First-principles data

With r2SCAN with HSE06 band edges, we obtain for scandium substituting for hafnium in cesium hexafluorohafnate in P-3m1, #164 (remark: further charges may be stable) a transition level ε(0/-) measured from the VBM of 3.51 eV and a transition level ε(0/-) measured down from the CBM of 6.07 eV.
Calculations on PrRh3C (praseodymium rhodium carbide) in Pm-3m, #221 with r2SCAN + SOC (remark: The undoped crystal's own electrons and holes change the coefficient by 10 μV/K or more up to 10²¹ per cm³ at 300 K, up to 10²¹ at 600 K and up to 10²¹ at 900 K, and the second set's often at heavier doping and lower temperature too. Those values, of which some even have their sign reversed, hang on the overlap, and on giving electrons and holes the same relaxation time. r2SCAN can close a real gap. In the DFT code and without spin-orbit coupling, HSE06 gives these bands no gap) yield an undoped Seebeck coefficient at 300 K of -6 μV/K, an undoped Seebeck coefficient at 600 K of -11 μV/K and an undoped Seebeck coefficient at 900 K of -13 μV/K.
Calculations on Bi3Co3O11 (bismuth cobalt oxide) in Pn-3, #201 with DFT-r2SCAN yield a D_calc of 9.05 g/cm^3, a formation energy with respect to competing phases of -10 meV/atom, a cohesive energy Ec of 4.26 eV per atom and a N(EF) of 0.18 per eV per atom.
With DFT-r2SCAN, we obtain for Mn5Ge3B in P63/mcm a number of electrons in occupied 2p states per B atom of 2.6 and an occupied B 2p band center relative to the Fermi level of -4.27 eV.